DFT results

At the r2SCAN meta-GGA level, BiGaSbO6 (P-31c, #163) shows a states at Fermi level with spin-orbit coupling of 0.23 per eV per atom.

At the r²SCAN+rVV10 level, lead lanthanum selenide (PbLa4Se3) (I4/mmm, #139) shows a states at Fermi level with spin-orbit coupling of 0.41 per eV per atom.